formula	symmetry	functional	result
cubic cesium silver rhodium bromide Cs₂AgRhBr₆	#225	r2SCAN+rVV10	unit cell volume 1193 Å³; number of atoms in the cell 40
tetragonal intermetallic Ba₂SrSc	#99	optB88-vdW	cell volume (Z = 1) 187.7 Å³; volume per atom 46.92 Å³
Li3SbSe3S	Cm	DFT (LDA)	cell volume 366.5 Å³; number of atoms in the cell 16
monoclinic KSr₂IO₆	#14	DFT (r2SCAN)	volume of the conventional unit cell 306.2 Å³; number of atoms in the cell 20
B2 RhHf	-	DFT (PBEsol)	volume of the conventional unit cell 33.93 Å³; number of atoms in the cell 2
B19 MoRh	#51	OFR2	conventional cell volume 57.31 Å³; number of formula units Z 2
orthorhombic Al₄GaN₄As	#44	PET-MAD-S 1.6 (machine-learned potential)	unit cell volume 249.7 Å³; number of atoms in the cell 20; volume per atom 12.49 Å³
monoclinic Ba₄Zn₂N₂SbAs	#6	hybrid DFT (HSE06)	volume of the unit cell (10 atoms) 275.0 Å³; volume per atom 27.50 Å³
TiV3	P4/mmm	WC	cell volume V 55.15 Å³; number of formula units Z 1
Sr4SnGeO8	C2/m	SevenNet-0 (machine-learned potential)	cell volume V 402.1 Å³; number of atoms in the cell 28
monoclinic ordered Sn₀.₅Ge₀.₂₅Si₀.₂₅	#8	WC	unit cell volume (8 atoms) 176.0 Å³
CaMgO2	P4/nmm	rigid-ion Morse (force field)	volume of the conventional unit cell (Z = 2) 104.4 Å³; volume per atom 13.05 Å³